SrNb2O4 (space group Pbcm) (at 300 K) was studied in r2SCAN, where its percentage ratio of third-order to harmonic forces under classical thermal sampling equals 11, its 4ph percentage of the scattering rate of heat-carrying modes equals 3 and its percentage of lattice thermal conductivity from wave-like tunnelling equals 1.

CoF2 (space group Pa-3) (at 600 K) was studied in r²SCAN+U, where its percentage ratio of third-order to harmonic forces under classical thermal sampling equals 28, its 4ph percentage of the scattering rate of heat-carrying modes equals 13 and its percentage of lattice thermal conductivity from wave-like tunnelling equals 23.

Within r²SCAN+U, Mg(VO)2(PO4)2 (space group P2_1/c) (at 300 K) is found to have a percentage ratio of third-order to harmonic forces under classical thermal sampling of 14, a 4ph percentage of the scattering rate of heat-carrying modes of 7 and a percentage of lattice thermal conductivity from wave-like tunnelling of 9.

Within r²SCAN+rVV10, BaGd2Te4 (space group Pnma) (at 600 K) is found to have a percentage ratio of third-order to harmonic forces under classical thermal sampling of 28, a 4ph percentage of the scattering rate of heat-carrying modes of 13 and a percentage of lattice thermal conductivity from wave-like tunnelling of 23.

Zn2MnO4 (space group P4_322) (at 600 K) was studied in r²SCAN+U, where its percentage ratio of third-order to harmonic forces under classical thermal sampling equals 21, its 4ph percentage of the scattering rate of heat-carrying modes equals 10 and its percentage of lattice thermal conductivity from wave-like tunnelling equals 12.

Within r²SCAN+U, Ba2FeO3F (space group P4/nmm) (at 300 K) is found to have a percentage ratio of third-order to harmonic forces under classical thermal sampling of 18, a 4ph percentage of the scattering rate of heat-carrying modes of 7 and a percentage of lattice thermal conductivity from wave-like tunnelling of 7.

FeIn(AsO4)2 (space group I-4m2) (at 600 K) was studied in r²SCAN+U, where its percentage ratio of third-order to harmonic forces under classical thermal sampling equals 20, its 4ph percentage of the scattering rate of heat-carrying modes equals 18 and its percentage of lattice thermal conductivity from wave-like tunnelling equals 38.

Within r²SCAN+rVV10, InGa3Se4 (space group P63mc) (at 600 K) is found to have a percentage ratio of third-order to harmonic forces under classical thermal sampling of 26, a 4ph percentage of the scattering rate of heat-carrying modes of 18 and a percentage of lattice thermal conductivity from wave-like tunnelling of 1.

Within r²SCAN+U, NiAs2O4 (space group P42/mbc) (at 300 K) is found to have a percentage ratio of third-order to harmonic forces under classical thermal sampling of 15, a 4ph percentage of the scattering rate of heat-carrying modes of 11 and a percentage of lattice thermal conductivity from wave-like tunnelling of 5.

Within r²SCAN+U, FeAlO(PO4) (space group P2_1/c) (at 600 K) is found to have a percentage ratio of third-order to harmonic forces under classical thermal sampling of 19, a 4ph percentage of the scattering rate of heat-carrying modes of 19 and a percentage of lattice thermal conductivity from wave-like tunnelling of 20.

Within r²SCAN+rVV10, ordered Mg0.5Cd0.5SnP2 (space group I-4) (at 300 K) is found to have a percentage ratio of third-order to harmonic forces under classical thermal sampling of 17, a 4ph percentage of the scattering rate of heat-carrying modes of 15 and a percentage of lattice thermal conductivity from wave-like tunnelling of 0.00.

K6Pb2O5 (space group P-1) (at 300 K) was studied in r2SCAN, where its percentage ratio of third-order to harmonic forces under classical thermal sampling equals 25, its 4ph percentage of the scattering rate of heat-carrying modes equals 8 and its percentage of lattice thermal conductivity from wave-like tunnelling equals 22.

Within r2SCAN, Sr2BN2Br (space group R-3m) (at 300 K) is found to have a percentage ratio of third-order to harmonic forces under classical thermal sampling of 17.

Within r2SCAN, SrZrWO6 (space group P-31c) (at 300 K) is found to have a percentage ratio of third-order to harmonic forces under classical thermal sampling of 15, a 4ph percentage of the scattering rate of heat-carrying modes of 8 and a percentage of lattice thermal conductivity from wave-like tunnelling of 10.

Within r2SCAN, KLi2As (space group Pmmn) (at 300 K) is found to have a percentage ratio of third-order to harmonic forces under classical thermal sampling of 23, a 4ph percentage of the scattering rate of heat-carrying modes of 15 and a percentage of lattice thermal conductivity from wave-like tunnelling of 4.

Within r2SCAN, CdAu2F8 (space group P4/mcc) (at 300 K) is found to have a percentage ratio of third-order to harmonic forces under classical thermal sampling of 17, a 4ph percentage of the scattering rate of heat-carrying modes of 17 and a percentage of lattice thermal conductivity from wave-like tunnelling of 19.

Ir3Sn7 (space group Im-3m) (at 600 K) was studied in r2SCAN, where its percentage ratio of third-order to harmonic forces under classical thermal sampling equals 23, its 4ph percentage of the scattering rate of heat-carrying modes equals 7 and its percentage of lattice thermal conductivity from wave-like tunnelling equals 15.

Cs2Al2Sb2O7 (space group P-3m1) (at 300 K) was studied in r2SCAN, where its percentage ratio of third-order to harmonic forces under classical thermal sampling equals 18, its 4ph percentage of the scattering rate of heat-carrying modes equals 12 and its percentage of lattice thermal conductivity from wave-like tunnelling equals 7.

Within r2SCAN, TlAs2O6 (space group P-31m) (at 300 K) is found to have a percentage ratio of third-order to harmonic forces under classical thermal sampling of 12, a 4ph percentage of the scattering rate of heat-carrying modes of 5 and a percentage of lattice thermal conductivity from wave-like tunnelling of 6.

Within r2SCAN, delafossite YbAgO2 (at 600 K) is found to have a percentage ratio of third-order to harmonic forces under classical thermal sampling of 28, a 4ph percentage of the scattering rate of heat-carrying modes of 36 and a percentage of lattice thermal conductivity from wave-like tunnelling of 2.

Ag3Mg2PtO6 (space group C2/m) (at 300 K) was studied in r2SCAN, where its percentage ratio of third-order to harmonic forces under classical thermal sampling equals 16, its 4ph percentage of the scattering rate of heat-carrying modes equals 19 and its percentage of lattice thermal conductivity from wave-like tunnelling equals 1.

Within r2SCAN, ullmannite-type IrSbSe (at 600 K) is found to have a percentage ratio of third-order to harmonic forces under classical thermal sampling of 17, a 4ph percentage of the scattering rate of heat-carrying modes of 4 and a percentage of lattice thermal conductivity from wave-like tunnelling of 1.

Within r2SCAN, La2WN4 (space group Fddd) (at 300 K) is found to have a percentage ratio of third-order to harmonic forces under classical thermal sampling of 14, a 4ph percentage of the scattering rate of heat-carrying modes of 3 and a percentage of lattice thermal conductivity from wave-like tunnelling of 5.

BaSi2As2 (space group P4_2mc) (at 600 K) was studied in r²SCAN+rVV10, where its percentage ratio of third-order to harmonic forces under classical thermal sampling equals 26, its 4ph percentage of the scattering rate of heat-carrying modes equals 13 and its percentage of lattice thermal conductivity from wave-like tunnelling equals 14.

BaGdCl5 (space group C2/c) (at 300 K) was studied in r²SCAN+rVV10, where its percentage ratio of third-order to harmonic forces under classical thermal sampling equals 19, its 4ph percentage of the scattering rate of heat-carrying modes equals 20 and its percentage of lattice thermal conductivity from wave-like tunnelling equals 28.

Sr2MnHfS5 (space group Cmc2_1) (at 300 K) was studied in r2SCAN, where its percentage ratio of third-order to harmonic forces under classical thermal sampling equals 19, its 4ph percentage of the scattering rate of heat-carrying modes equals 11 and its percentage of lattice thermal conductivity from wave-like tunnelling equals 13.

PrSF (space group P4/nmm) (at 300 K) was studied in r2SCAN, where its percentage ratio of third-order to harmonic forces under classical thermal sampling equals 15, its 4ph percentage of the scattering rate of heat-carrying modes equals 4 and its percentage of lattice thermal conductivity from wave-like tunnelling equals 3.

Ba2MnS3 (space group Pnma) (at 300 K) was studied in r²SCAN+rVV10, where its percentage ratio of third-order to harmonic forces under classical thermal sampling equals 20, its 4ph percentage of the scattering rate of heat-carrying modes equals 5 and its percentage of lattice thermal conductivity from wave-like tunnelling equals 5.

Within r²SCAN+rVV10, P-AuBr (at 300 K) is found to have a percentage ratio of third-order to harmonic forces under classical thermal sampling of 27, a 4ph percentage of the scattering rate of heat-carrying modes of 27 and a percentage of lattice thermal conductivity from wave-like tunnelling of 11.

Within r²SCAN+U+rVV10, VBr2 (space group P-3m1) (at 300 K) is found to have a percentage ratio of third-order to harmonic forces under classical thermal sampling of 20, a 4ph percentage of the scattering rate of heat-carrying modes of 14 and a percentage of lattice thermal conductivity from wave-like tunnelling of 0.00.

Within r2SCAN, C40 TaSi2 (space group P6422) (at 600 K) is found to have a percentage ratio of third-order to harmonic forces under classical thermal sampling of 18, a 4ph percentage of the scattering rate of heat-carrying modes of 4 and a percentage of lattice thermal conductivity from wave-like tunnelling of 2.

Within r2SCAN, A-type Lu2O3 (space group P-3m1) (at 300 K) is found to have a percentage ratio of third-order to harmonic forces under classical thermal sampling of 15, a 4ph percentage of the scattering rate of heat-carrying modes of 14 and a percentage of lattice thermal conductivity from wave-like tunnelling of 6.